Calculated properties

| Formula | Space group | Case | Method | Result |
|---|---|---|---|---|
| ScB12C2 | Imma | - | r²SCAN | states at the Fermi level 0.066 per eV per atom |
| Ga2S2Se | Cc, no. 9 | -1% biaxial strain in the (001) plane | Hartree-Fock | lowest optical phonon at the zone centre (negative if imaginary) 73.69 cm⁻¹ |
| MgMnCrS4 | C2/c, no. 15 | - | r²SCAN | mean Bader charge (Mg) 1.67 e; mean Bader charge (Mn) 1.37 e; mean Bader charge (Cr) 1.45 e; mean Bader charge (S) -1.12 e |
| Ni2HfSb | P63/mmc, no. 194 | - | r²SCAN | net moment 0.00 μB/atom |
| CoInCr4Se8 | F-43m, no. 216 | - | r²SCAN | volume 21.6 Å³/atom |
| Ca6InSi2 | Immm, no. 71 | - | r²SCAN | electrons per atom (filled shells, In 5s) 1.6; band centre from the Fermi level (filled shells, In 5s) -4.92 eV; electrons per atom (filled shells, In 5p) 3.6; band centre from the Fermi level (filled shells, In 5p) -0.92 eV; electrons per atom (filled shells, Si 3p) 4.0; band centre from the Fermi level (filled shells, Si 3p) -1.66 eV |
| Li5UO5 | C2/m, no. 12 | - | r2SCAN+U | nearest neighbours (Li–O) 1.91 Å; nearest neighbours (U–O) 2.09 Å |
| Sb2Se2BrCl | P3m1, no. 156 | - | r2SCAN+rVV10 | energy above hull 45 meV/atom; cohesive energy 2.83 eV/atom; density 4.94 g/cm³; formation energy with spin-orbit coupling -0.523 eV/atom |
| Cu2Sb-type manganese aluminum germanide | - | at 600 K | r²SCAN | frequency below which heat is carried (50%) 81 cm-1; frequency below which heat is carried (90%) 209 cm-1 |
| amorphous strontium silicon lanthanum yttrium oxynitride (Sr0.49Si0.35La0.1Y0.06O0.903N0.351) | - | - | a learned potential | density 4.253 g/cm³; number density 63.203 atoms/nm³; mean coordination of the cations 5.627 |
| ordered Mg0.5Zn0.5Se | Cm, no. 8 | vanadium-on-Mg substitution, site 2a at 0.25 0 0.74, in the growth that favours it most | r2SCAN+rVV10 with HSE06 band edges | formation energy with Fermi level at valence band top (charge +3) -0.03 eV; formation energy with Fermi level at valence band top (charge +2) -0.46 eV; formation energy with Fermi level at valence band top (charge +1) -0.48 eV; formation energy with Fermi level at valence band top (charge 0) 1.25 eV; formation energy with Fermi level at valence band top (charge -1) 4.61 eV |
| ThTe(100)/PbSe(100) | - | - | r2SCAN+rVV10 | shortest distance across 2.95 Å; interface dipole -0.104 eV |